Simulation summary

Crystal; Symmetry; System; Functional; Calculated photon energy of the first bright exciton (counted from G0W0's gap) [eV]
tetragonal Cs2SnP2O7; P4bm, no. 100; gap: G0W0; the Bethe-Salpeter equation (on r²SCAN's bands, from G0W0's gap); 5.61
hexagonal AlO(OH); P6_3mc, no. 186; gap: G0W0; the Bethe-Salpeter equation (on r²SCAN's bands, from G0W0's gap); 8.96
orthorhombic KPO3; Pnma, no. 62; gap: G0W0; the Bethe-Salpeter equation (on r²SCAN's bands, from G0W0's gap); 7.32